La4PdSe3 in P2/c was studied in r²SCAN+rVV10, where its states at the Fermi level per eV per atom of its element (La 5d) equals 0.76, its states at the Fermi level per eV per atom of its element (La 4f) equals 0.092, its states at the Fermi level per eV per atom of its element (Pd 4d) equals 0.082 and its states at the Fermi level per eV per atom of its element (Se 4p) equals 0.054.
YPu3Te4 in Cmmm was studied in r²SCAN+rVV10, where its states at the Fermi level per eV per atom of its element (Y 4d) equals 0.69, its states at the Fermi level per eV per atom of its element (Pu 6d) equals 0.43, its states at the Fermi level per eV per atom of its element (Pu 5f) equals 1.40, its states at the Fermi level per eV per atom of its element (Te 5s) equals 0.003 and its states at the Fermi level per eV per atom of its element (Te 5p) equals 0.081.
ThIrBC in P4/nmm was studied in r2SCAN, where its states at the Fermi level per eV per atom of its element (Th 6d) equals 0.19, its states at the Fermi level per eV per atom of its element (Th 5f) equals 0.092, its states at the Fermi level per eV per atom of its element (Ir 5d) equals 0.29, its states at the Fermi level per eV per atom of its element (B 2p) equals 0.15 and its states at the Fermi level per eV per atom of its element (C 2p) equals 0.11.
Within r2SCAN, La7Sn3 in C2/m is found to have a states at the Fermi level per eV per atom of its element (La 5d) of 1.15, a states at the Fermi level per eV per atom of its element (La 4f) of 0.13, a states at the Fermi level per eV per atom of its element (Sn 5s) of 0.016 and a states at the Fermi level per eV per atom of its element (Sn 5p) of 0.25.
La3BiS2 in P-3m1 was studied in r²SCAN+rVV10, where its states at the Fermi level per eV per atom of its element (La 5d) equals 0.60, its states at the Fermi level per eV per atom of its element (La 4f) equals 0.14, its states at the Fermi level per eV per atom of its element (Bi 6s) equals 0.002, its states at the Fermi level per eV per atom of its element (Bi 6p) equals 0.10 and its states at the Fermi level per eV per atom of its element (S 3p) equals 0.055.
Mg5Ag6Zn in Immm was studied in r2SCAN, where its states at the Fermi level per eV per atom of its element (Ag 4d) equals 0.024 and its states at the Fermi level per eV per atom of its element (Zn 3d) equals 0.004.
Within r2SCAN, Ta6MnSn2 in P-62m is found to have a states at the Fermi level per eV per atom of its element (Ta 5d) of 0.66, a states at the Fermi level per eV per atom of its element (Mn 3d) of 0.70, a states at the Fermi level per eV per atom of its element (Sn 5s) of 0.009 and a states at the Fermi level per eV per atom of its element (Sn 5p) of 0.084.
Within r2SCAN, Ca2Rh5AlP2 in P4/mbm is found to have a states at the Fermi level per eV per atom of its element (Ca 3d) of 0.068, a states at the Fermi level per eV per atom of its element (Rh 4d) of 0.30, a states at the Fermi level per eV per atom of its element (Al 3p) of 0.21 and a states at the Fermi level per eV per atom of its element (P 3p) of 0.17.
La2InN in Cmcm was studied in r2SCAN, where its states at the Fermi level per eV per atom of its element (La 5d) equals 0.70, its states at the Fermi level per eV per atom of its element (La 4f) equals 0.11, its states at the Fermi level per eV per atom of its element (In 5s) equals 0.026, its states at the Fermi level per eV per atom of its element (In 5p) equals 0.36 and its states at the Fermi level per eV per atom of its element (N 2p) equals 0.089.
Within r2SCAN, Mn3RhAl4 in P2/m is found to have a states at the Fermi level per eV per atom of its element (Mn 3d) of 0.72, a states at the Fermi level per eV per atom of its element (Rh 4d) of 0.43 and a states at the Fermi level per eV per atom of its element (Al 3p) of 0.25.